First-principles data

compound  space group  method  RI at 589 nm (polarization ⊥ c)  c-axis refractive index at 589 nm
Ra2SnO4  I4/mmm  r2SCAN shifted to the HSE06 gap  2.01  2.04
SrRhRuO6  P312  r2SCAN shifted to the HSE06 gap  1.50  3.58